Simulation summary

| Crystal | Space group | Functional | n-type DOS effective mass [mₑ] | Effective DOS N_c (T = 300 K) [cm⁻³] | CB1–CB2 separation [eV] | Hole effective mass m_h* [mₑ] | Hole density-of-states effective mass [mₑ] | N_V (300 K) [cm⁻³] |
|---|---|---|---|---|---|---|---|---|
| Ba2CdZnO2Se2 | P3m1 | DFT-r2SCAN | 0.25 | 3.2e+18 | 0.39 | 1.1 | 2.2 | 8.2e+19 |